First-principles data

We ran r2SCAN on AlSbO4 (space group Cmmm, #65) and found that its avg. Bader charge (Al) is 2.60 e, its avg. Bader charge (Sb) is 3.12 e and its avg. Bader charge (O) is -1.43 e. When L12 TiAl3 (space group Pm-3m, #221) is calculated with r2SCAN (remark: without LO-TO splitting), the top zone-centre optical mode is 360 cm⁻¹. When lithium palladium fluoride (Li2PdF5) (space group Cmcm, #63) is calculated with r2SCAN shifted to the HSE06 gap, the refractive index extrapolated to infinite wavelength is 1.79, the high-frequency dielectric constant is 3.19, the n at 589 nm is 1.96, the optical anisotropy Δn in the long-wavelength limit is 0.501, the birefringence value (Δn) at λ = 589 nm is 0.854 and the photon energy at which the direct absorption coefficient reaches 1 μm⁻¹ is 3.03 eV. We ran r2SCAN on the Sr-Pt-Sn compound Sr2PtSn3 (space group Cm, #8) and found that its DOS(EF) is 0.30 per eV per atom. When the Sr-Pt-Al compound SrPt2Al5 (space group Immm, #71) is calculated with r2SCAN, the DOS at the Fermi level (SOC included) is 0.30 per eV per atom. We ran LDA+U on ScCuSO (space group R3m, #160) and found that its calculated minimum vertical band gap is 1.465 eV. When a (11-22)-oriented surface of niobium beryllium boride (NbBeB) (space group P-6m2, #187) is calculated with r2SCAN, the work function is 4.3 eV. We ran r2SCAN on cadmium tin sulfide (CdSnS2) (space group R-3m, #166) (on the lattice of PbSnS2) and found that its average nearest-neighbor distance is 2.931 Å and its mean distance d_avg of the 6 nearest atoms from the Cd site is 2.883 Å. When C3H6Cl4CuN2O (space group P21/c) is calculated with r2SCAN+rVV10, the avg. Bader charge (Cu) is 1.07 e, the avg. Bader charge (C) is 0.71 e, the avg. Bader charge (O) is -1.20 e, the avg. Bader charge (N) is -1.32 e, the avg. Bader charge (H) is 0.45 e and the avg. Bader charge (Cl) is -0.50 e. We ran MS0 on aluminum replacing arsenic in platinum zinc arsenide (Pt5ZnAs) (space group P4/mmm, #123) (1 in 4) and found that its density of states N(E) averaged over approximately EF ± 0.4 eV is 0.550 states/eV per atom. We ran r2SCAN on Bi2In2S5O (space group P1, #1) (-2.25% biaxial strain in the (010) plane, other dimensions held) and found that its lowest optical-branch frequency at the BZ center (negative for an imaginary mode) is 43.26 cm⁻¹, its average electronic part of the relative permittivity is 9.065 and its directionally averaged long-wavelength refractive index is 3.011. We ran r2SCAN on VCr2AlB4 (space group Pmmm) and found that its net magnetization is 0.0 Bohr magnetons per atom. When Pr(HPO3)(H2PO2)·2H2O (space group P212121) is calculated with r2SCAN+rVV10, the mean Pr Bader volume is 16.6 Å³, the mean H Bader volume is 5.6 Å³, the mean P Bader volume is 4.3 Å³ and the mean O Bader volume is 17.5 Å³. We ran r2SCAN on the Pd-Ag-Bi compound Pd4AgBi (space group C2/m, #12) and found that its principal EFG component Vzz at the Ag site is 7.31 ×10²¹ V/m², its EFG asymmetry parameter η at the Ag site is 0.34, its principal EFG component Vzz at the Bi site is 18.1 ×10²¹ V/m², its EFG asymmetry parameter η at the Bi site is 0.37, its Bi quadrupolar coupling constant CQ (absolute value) is 185 MHz and its highest nuclear quadrupole resonance frequency of bismuth is 30.4 MHz. When cadmium sulfide (CdS2) (space group Pbca, #61) is calculated with r2SCAN+rVV10, the ΔEf is -0.5 eV per atom. We ran r2SCAN on titanium tantalum copper germanide (TiTaCu2Ge4) (space group P4mm, #99) (remark: metallic, and in good metals electrons carry most of the heat) and found that its electronic thermal conductivity from the Wiedemann–Franz law at 300 K is 40 W/mK, its bulk-to-shear modulus ratio is 1.63, its longitudinal wave velocity is 5.40 km/s, its transverse elastic wave velocity vt is 3.14 km/s, its average sound velocity is 3.48 km/s, its Debye characteristic temperature is 421 K and its amorphous limit of the lattice thermal conductivity is 1.1 W/mK. We ran rigid-ion Morse (force field) on NiAs-type BaO (space group P6_3/mmc, #194) (-2.4% biaxial strain in the (11-20) plane, other dimensions held) and found that its E_strain is 10.89 meV per atom and its ⟨σ∥⟩ (tension positive) is -3.656 GPa. We ran HSE06 + SOC on mobile holes (h⁺) in yttrium zinc sulfide (Y2ZnS4) (space group Fd-3m, #227) and found that its maximum PF/τ at 300 K is 10 ×10¹⁰ W/(m K² s), its maximum PF/τ at 600 K is 31 ×10¹⁰ W/(m K² s) and its maximum PF/τ at 900 K is 50 ×10¹⁰ W/(m K² s). When lithium tantalum sulfide (LiTaS3) (space group C2/m, #12) is calculated with r2SCAN, the CBM effective mass is 1.10 m_0. We ran r2SCAN+rVV10 shifted to the HSE06 gap on C13H17NOS (space group P-1, #2) and found that its photon energy at which the direct absorption coefficient reaches 1 μm⁻¹ is 4.16 eV, its calculated absorption edge offset above Eg is 0.16 eV, its photon energy at which the direct absorption coefficient reaches 10 μm⁻¹ is 4.39 eV, its direct contribution to the absorption coefficient at 589 nm is 0.00 per μm and its η_max of an ideal 0.5 μm thick solar cell (direct transitions only) is 0.0 %. We ran r2SCAN on the Sc-Rh-Zn compound Sc2Rh3Zn2 (space group C2/m, #12) and found that its avg. Bader charge (Sc) is 1.58 e, its avg. Bader charge (Rh) is -1.10 e and its avg. Bader charge (Zn) is 0.08 e. We ran mBEEF on neutral interstitial magnesium in MgGeNb2O8 (space group Cm, #8) (36-atom cell) and found that its total spin moment per cell is 2 μ_B and its largest local magnetic moment (spin contribution) is 0.735 μ_B. We ran r2SCAN on YScO2Te (space group P2_1/m, #11) and found that its average longitudinal optical (LO) phonon energy is 44 meV. We ran HSE06 + SOC on mobile holes (h⁺) in indium vanadium oxide (In3VO7) (space group Cmcm, #63) and found that its maximum PF/τ at 300 K is 19 ×10¹⁰ W/(m K² s), its maximum PF/τ at 600 K is 33 ×10¹⁰ W/(m K² s) and its maximum PF/τ at 900 K is 37 ×10¹⁰ W/(m K² s). When the Nb-Cu-Zn compound NbCuZn (space group P-6m2, #187) (on the lattice of NbIrZn) is calculated with PET-MAD-S 1.6 (machine-learned potential), the lowest optical-branch frequency at the BZ center (negative for an imaginary mode) is 86.66 cm⁻¹. We ran r2SCAN on Ag3ZnGaAl (space group P21/m) and found that its ΔEf is 0.0 eV per atom. We ran r2SCAN + SOC on barium aluminum sulfide (Ba2AlS4) (space group P-1, #2) and found that its VB spin splitting is 0.00 meV, its spin-splitting parameter α of the valence band is 0.00 eV Å, its conduction-band spin splitting is 0.00 meV and its spin-splitting coefficient α for conduction electrons is 0.00 eV Å. When the post-perovskite CaPtO3(110)/SiO2(110) (I-42d) heterojunction, coincidence cell 2 is calculated with r2SCAN+rVV10 with HSE06 band edges, the valence band offset (CaPtO3 relative to SiO2) is 2.16 eV and the conduction band offset (CaPtO3 relative to SiO2) is -2.55 eV. We ran r2SCAN on the Ti-Rh-Pd-Ga compound Ti2RhPdGa2 (space group P-6m2, #187) and found that its Ti-3d N(EF) per eV per Ti atom is 0.88, its Rh-4d N(EF) per eV per Rh atom is 0.37, its Pd-4d N(EF) per eV per Pd atom is 0.16, its Ga-4s N(EF) per eV per Ga atom is 0.034 and its Ga-4p N(EF) per eV per Ga atom is 0.22. When tetragonal PbTiO3(100) with a hexagonal LiPd(10-10) overlayer is calculated with r2SCAN+rVV10 with HSE06 band edges (remark: this method failed a lab check: a barrier's change between two metals on one substrate), the Schottky barrier to the conduction band is 0.38 eV and the Schottky barrier to the valence band is 2.48 eV. When the Y-Pd-Ag compound Y2Pd9Ag (space group P4/mmm, #123) is calculated with r2SCAN, the Y-4d N(EF) per eV per Y atom is 0.44, the Pd-4d N(EF) per eV per Pd atom is 0.75 and the Ag-4d N(EF) per eV per Ag atom is 0.16. We ran r2SCAN with HSE06 band edges on a barium vacancy in BaCu2GeS4 (space group P3_121, #152) (remark: further charges may be stable) and found that its unpaired-electron count n_unp at a net charge of -1 is 1 and its unpaired-electron count n_unp at a net charge of -2 is 0.00.